Simulation summary

Compound, Space group, System, Functional, Remark, Result
KPbMgCl₆, "P3̄1c, #163", -, r2SCAN+rVV10, -, VB1–VB2 splitting in the spin channel of the VBM 0.00 eV
Ca₂YIrO₆, "P2₁/c, #14", 193Ir Mössbauer spectroscopy, DFT-r2SCAN, -, Ir isomer shift δ (vs. Ir metal) -0.11 mm/s
zircon-type HfSiO₄, -, B_Si–B_Si pair, DFT-HSE06, the host may rearrange around B_Si–B_Si(0), metastable trap level Et − Ev (0/1-) 1.74 eV; metastable trap depth Ec − Et (0/1-) 5.50 eV
YMnF7, P21/c, -, r2SCAN+U, -, modulus of rigidity (G) 39.3 GPa; Young's modulus 97.3 GPa; transverse contraction ratio 0.24; calculated density 3.92 g/cc; bulk modulus −V(∂P/∂V) 60.2 GPa; universal elastic anisotropy (AU) 1.5
PbBi₆O₁₂, "P1̄, #2", -, DFT-r2SCAN, -, volume 15.4 A^3/atom
Cs₂SrPa₂O₇, "I4/mmm, #139", -, DFT-r2SCAN, -, energy above the ground-state hull 0.0 meV per atom; cohesion energy 6.25 eV per atom; calculated density 6.66 g/cc; ΔHf (incl. SOC) -3.287 eV per atom
BaMgPF, "P4/nmm, #129", mobile holes (h⁺), r2SCAN with spin–orbit coupling, -, thermoelectric power (TEP) at 900 K with doping of 1e+18 per cubic centimetre 795 μV K⁻¹; thermoelectric power (TEP) at 900 K with doping of 1e+19 per cubic centimetre 596 μV K⁻¹; thermoelectric power (TEP) at 900 K with doping of 1e+20 per cubic centimetre 399 μV K⁻¹; thermoelectric power (TEP) at 900 K with doping of 1e+21 per cubic centimetre 212 μV K⁻¹
Ag₅AuF₆, "C2/m, #12", -, r2SCAN with spin–orbit coupling, "The undoped crystal's own electrons and holes change the coefficient by 10 μV/K or more up to 10¹⁸ per cm³ at 600 K and up to 10²⁰ at 900 K, and the second set's often at heavier doping and lower temperature too. Those values, of which some even have their sign reversed, hang on the gap, and on giving electrons and holes the same relaxation time. r2SCAN usually makes a gap too narrow. HSE06 gives these bands a gap of 1.76 eV", "intrinsic σ/τ along the most conductive axis at 600 K 0.017 ×10¹⁸ per Ω m s; intrinsic σ/τ along the most conductive axis at 900 K 0.30 ×10¹⁸ per Ω m s; σ/τ (no doping, second principal direction, T = 600 K) 0.011 ×10¹⁸ per Ω m s; σ/τ (no doping, second principal direction, T = 900 K) 0.18 ×10¹⁸ per Ω m s; σ3/τ (undoped, 600 K) 0.0065 ×10¹⁸ per Ω m s; σ3/τ (undoped, 900 K) 0.12 ×10¹⁸ per Ω m s"
TaW₃B₄, "Pmm2, #25", -, DFT-r2SCAN, -, stiffness coefficient c44 247 GPa; stiffness coefficient c55 215 GPa; stiffness coefficient c66 271 GPa
cristobalite-like GeSe2, I-42d, "Se on Ge's site, in the growth that favours it most", r2SCAN+rVV10 with HSE06 band edges, -, midgap formation energy 1.49 eV
BiInO₄, "P2/c, #13", "(010) facet, outermost layer 2 O, subsurface In, from the bulk band edges", DFT-HSE06, -, surface EA 7.44 eV
GdPdCu₄, "F4̄3m, #216", (210) facet, DFT-r2SCAN, -, γ_surf 1.65 J m⁻²